Simulation summary

Pt2Au [P-3m1, trigonal] was studied in r²SCAN, where its unit cell volume equals 47.88 Å³ and its number of formula units Z equals 1.
Within r2SCAN+rVV10, Hg2Cd3Se5 [Imm2, orthorhombic] is found to have a unit cell volume of 572.6 Å³ and a number of atoms in the cell of 20.
Within SOGGA, CdPb3S3Se [R3m, rhombohedral] is found to have a unit cell volume (hexagonal axes, Z = 3) of 754.4 Å³.
Within r²SCAN, ThAl4C4 [P2/m, monoclinic] is found to have a unit cell volume of 129.0 Å³ and a number of formula units Z of 1.
Within PW91, copper(II) oxide [P4_2/mmc, tetragonal] is found to have a unit cell volume (4 atoms) of 44.83 Å³ and a volume per atom of 11.21 Å³.
Within r²SCAN, YIrSn [P-62m, hexagonal] is found to have a unit cell volume of 189.9 Å³ and a number of atoms in the cell of 9.
moncheite (platinum ditelluride) was studied in r2SCAN+rVV10, where its unit cell volume equals 74.97 Å³ and its number of atoms in the cell equals 3.
Within HSE06, copper aluminium diselenide [Pmc2_1, orthorhombic] is found to have a unit cell volume (8 atoms) of 175.4 Å³.